1. SnGeSe4 in C2/m: DFT (LDA) unit cell volume 279.1 Å³, number of atoms in the cell 12
2. LaAlO3 (LAO) in Imma: MACE-MPA-0 (machine-learned potential) cell volume V (20 atoms) 223.5 Å³
3. In2Ga2AlAs5 in R3m: DFT (PBE) cell volume V (hexagonal axes) 780.4 Å³, number of formula units Z 3
4. HfMoSe2Te2 in P-6m2: rev-vdW-DF2 cell volume V 149.2 Å³, number of formula units Z 1
5. CoAl3 in P4_2/mnm: EAM (force field) conventional cell volume 238.6 Å³, number of formula units Z 4
6. SrCd2F6 in P-31m: SevenNet-0 (machine-learned potential) unit cell volume (Z = 1) 155.9 Å³
7. HfZrMo4 in F-43m: DFT (PBEsol) unit cell volume 423.7 Å³, number of formula units Z 4
8. Pb2MgUO6 in P2_1/c: DFT (r2SCAN) unit-cell volume (20 atoms) 282.4 Å³, volume per atom 14.12 Å³
9. CaHfO3 (calcium hafnate) in Ima2: hybrid DFT (HSE06) cell volume (Z = 4) 259.8 Å³
10. MnPdAs in P-62m: DFT (r2SCAN) volume of the unit cell 145.2 Å³, number of atoms in the cell 9
11. Rb2W3Mo3Te6 in P-6: r2SCAN+rVV10 volume of the unit cell 387.2 Å³, number of formula units Z 1
12. Hg3SeTe2 in P-3m1: DFT (PBEsol) cell volume (Z = 1) 154.2 Å³
13. BaMgBiTaO6 in F-43m: MACE-MPA-0 (machine-learned potential) volume of the unit cell 538.0 Å³, number of formula units Z 4
14. CuIn3As2Se2 in P-4m2: DFT (PBEsol) volume of the unit cell 209.0 Å³, number of formula units Z 1
15. CsKBe2Cl6 in C2/c: r2SCAN+rVV10 unit cell volume 1224 Å³, number of atoms in the cell 40
16. RbGaO2 in I-42d: DFT (r2SCAN) unit cell volume (16 atoms) 261.0 Å³, volume per atom 16.31 Å³
17. WMoSe3Te in P3m1: r2SCAN+D3(BJ) unit cell volume 259.9 Å³, number of formula units Z 2, volume per atom 21.66 Å³
18. InB4N5 in I-4m2: DFT (LDA) cell volume (Z = 2) 143.8 Å³, volume per atom 7.189 Å³
19. t-zirconium dioxide: hybrid DFT (HSE06) conventional cell volume (Z = 2) 66.96 Å³, volume per atom 11.16 Å³
20. Ga2AlSbAs2 in C222: BEEF-vdW cell volume (24 atoms) 512.7 Å³
21. Cu2Mg10Zn13Te24 in Pm: DFT (r2SCAN) unit cell volume 1459 Å³, number of atoms in the cell 49
22. YGaSc2Al2N6 in C2: DFT (PBE) unit cell volume (24 atoms) 262.5 Å³
23. NbVO4 in Pmc2_1: hybrid DFT (HSE06) unit-cell volume 147.3 Å³, number of formula units Z 2
24. In2AlN3 in P-3m1: DFT (PBEsol) conventional cell volume (Z = 1) 66.84 Å³, volume per atom 11.14 Å³
25. InGa3As3Bi in Amm2: DFT (PBEsol) volume of the unit cell (16 atoms) 418.4 Å³
26. MgZr2Pt9 in P4/mmm: DFT (PBEsol) unit cell volume (12 atoms) 187.3 Å³
27. NaInS2 in P3m1: HSEsol cell volume V 90.48 Å³, number of atoms in the cell 4
28. Li3LuAt6 in C2/m: r2SCAN+rVV10 volume of the conventional unit cell (20 atoms) 711.2 Å³, volume per atom 35.56 Å³
29. MgCd2O3 in P-3m1: DFT (PBEsol) cell volume V (6 atoms) 70.88 Å³
30. LiBeAs in P63/mmc: DFT (r2SCAN) unit cell volume (Z = 2) 78.02 Å³, volume per atom 13.00 Å³
31. α-cobalt metavanadate in C2/m: r2SCAN+U conventional cell volume 201.1 Å³, number of formula units Z 2, volume per atom 11.17 Å³
32. Cs2NaLaCl6 (cesium sodium lanthanum chloride) in I4/mmm: PET-OMAD-S+D3(BJ) (machine-learned potential) conventional cell volume 625.9 Å³, number of formula units Z 2, volume per atom 31.29 Å³